Computed values

Calculations on MgAl$_{4}$Ti$_{5}$N$_{10}$ (space group P3m1) (spin-orbit: if heavy) with r²SCAN with the coupling to phonons yield a Sommerfeld constant from r2SCAN with any spin-orbit coupling correction included of 24.09 mJ/(mol K²).

Calculations on SrCaPt$_{4}$ (space group F$\bar{4}$3m) with r²SCAN yield a density of states at the Fermi level with spin-orbit coupling of 0.70 per eV per atom.

Calculations on hole carriers in Zn$_{2}$GeO$_{4}$ (space group R$\bar{3}$) with HSE06+SOC yield a peak thermoelectric power factor per relaxation time at 300 K of 16 ×10¹⁰ W/(m K² s), a peak thermoelectric power factor per relaxation time at 600 K of 18 ×10¹⁰ W/(m K² s) and a peak thermoelectric power factor per relaxation time at 900 K of 17 ×10¹⁰ W/(m K² s).

With r²SCAN, we obtain for Mg$_{11}$Pt$_{4}$In$_{9}$ (space group Cmmm) a ρλ product along the least favorable axis of 19.4 ×10⁻¹⁶ Ω m².

Calculations on CaAu$_{4}$Ga$_{2}$ (space group I4/mmm) with r²SCAN yield a width of the energy range where the principal components of Re ε differ in sign of 0.00 eV and an interband ε$_{2}$ averaged over 800–2500 nm of 62.

With r²SCAN+SOC, we obtain for TiVCu (space group P4/nmm) a m$_{orb}$(Ti) for M ∥ c of -0.003 μB, a m$_{orb}$(V) for M ∥ c of -0.012 μB, a μ$_{orb}$ of Ti (spins ∥ [110]) of -0.003 μB and a μ$_{orb}$ of V (spins ∥ [110]) of -0.013 μB.

Calculations on Li$_{2}$AuGa (space group F$\bar{4}$3m) with r²SCAN yield a net magnetic moment μ of 0.00 μB per atom.

With HSE, we obtain for ZnAl$_{2}$S$_{2}$TeSe (space group P1) a calculated energy gap of 3.06 eV.

With r²SCAN+rVV10, we obtain for Mn2VS4 (space group P-1) a ρ$_{calc}$ of 4.00 g/cm^3, a formation energy ΔE$_{cp}$ relative to the most competing phases of 29 meV atom⁻¹, a cohesive energy of 4.52 eV/atom and a total density of states (TDOS) at E$_{F}$ of 0.20 per eV per atom.

With r²SCAN+rVV10 with HSE06 band edges, we obtain for the tetragonal SnO(001)/orthorhombic NaAlF$_{4}$(010) heterojunction a hole barrier from the film into the substrate of 5.29 eV and an electron barrier from the substrate into the film of -3.76 eV.

Calculations on LiCrP$_{2}$O$_{7}$ (space group C2) with r²SCAN+U yield an effective mass of electrons of 2.50 m0.

With GGA-PBEsol, we obtain for Zn5In2S8 (space group I-4m2) a hole effective mass (harmonic mean over directions) of 0.463 m0, a Hill-averaged shear modulus G$_{H}$ of 27.57 GPa, an E$_{Hill}$ of 71.50 GPa, a single-crystal elastic constant C11 of 103.4 GPa and a single-crystal elastic constant C12 of 24.69 GPa.

Calculations on μ-Nb6Co7 (space group R-3m) (at 600 K) with r²SCAN yield a cubic force at classical thermal amplitudes (% of harmonic) of 17, a 4ph percentage of the scattering rate of heat-carrying modes of 10 and a wave-like tunneling share of κ$_{L}$ in percent of 6.

Calculations on Zr$_{2}$PS (space group R3m) with r²SCAN yield an atomic volume of 18.4 A^3/atom.

Calculations on TaBS (space group R$\bar{3}$m) with r²SCAN+rVV10 yield an ε″ (interband, 0.5 eV) of 26, an ε″ (interband, 0.75 eV) of 27, an ε″ (interband, 1 eV) of 21, an ε″ (interband, 1.25 eV) of 14, an ε″ (interband, 1.5 eV) of 7.1 and an ε″ (interband, 2 eV) of 8.8.

With r²SCAN+rVV10, we obtain for Tl$_{3}$Y$_{2}$BiSe$_{6}$ (space group C2/m) an atomic volume of 28.9 A^3/atom.